compound, space group, method, result
hexagonal CaMgAg, P-62m, r2SCAN, unit-cell volume 223.7 Å³; number of atoms in the cell 9; volume per atom 24.86 Å³
Ni3AgZn4, Cmmm, PET-OMat-S (machine-learned potential), unit-cell volume 208.3 Å³; number of atoms in the cell 16
trigonal Pt2Ga3, P-3m1, PBEsol, unit-cell volume (Z = 1) 81.35 Å³; volume per atom 16.27 Å³
tetragonal CeZr7O16, I-4m2, r2SCAN, unit-cell volume 555.4 Å³; number of formula units Z 2; volume per atom 11.57 Å³
Ag15MgCd8AlGe7Se32, P1, HSEsol, unit-cell volume 1649 Å³; number of formula units Z 1
ZnPu2F8, C2/m, r2SCAN, unit-cell volume 321.9 Å³; number of formula units Z 2; volume per atom 14.63 Å³
hexagonal lead aluminate, P6_322, MACE-MPA-0 (machine-learned potential), unit-cell volume 204.4 Å³; number of formula units Z 2; volume per atom 14.60 Å³
cubic KBaHfWO6, F-43m, r2SCAN, unit-cell volume 535.2 Å³; number of formula units Z 4
tetragonal MgMn3Te4, P-4m2, r2SCAN+rVV10, unit-cell volume 251.9 Å³; number of atoms in the cell 8
NaCl-type lithium iodide, -, LDA, unit-cell volume (Z = 4) 195.8 Å³
cubic ScHfIrZn, F-43m, r2SCAN, unit-cell volume (16 atoms) 279.7 Å³
Pt3In2Sb, Cmcm, PBEsol, unit-cell volume 481.1 Å³; number of atoms in the cell 24
tetragonal bismuth oxyselenide, I4/mmm, PBEsol, unit-cell volume (Z = 2) 182.4 Å³
trigonal CdGeTeO6, P312, r2SCAN, unit-cell volume 108.0 Å³; number of atoms in the cell 9
monoclinic TiMo3W2PtAl, Pm, PBEsol, unit-cell volume 121.7 Å³; number of formula units Z 1
orthorhombic AgCuO2, Pmmm, LDA, unit-cell volume 48.46 Å³; number of formula units Z 1; volume per atom 12.12 Å³